Calculated properties

Mg6Ni (P-1, triclinic), (-113)-oriented surface, no spin / r²SCAN / workfunction 3.87 eV
BiTaO4 (I41/a), holes / r²SCAN with spin–orbit coupling / S at carrier concentration 1e+18 cm⁻³ and T = 600 K 751 μV/K / S at carrier concentration 1e+19 cm⁻³ and T = 600 K 552 μV/K / S at carrier concentration 1e+20 cm⁻³ and T = 600 K 354 μV/K / S at carrier concentration 1e+21 cm⁻³ and T = 600 K 163 μV/K
Bi4SiSe7 (P-3m1, trigonal) / HSE06 / theoretical E_gap 0.80 eV
Ca2PdPt3Si4 (P-4m2) / r²SCAN / Fermi-level DOS including spin-orbit effects 0.41 per eV per atom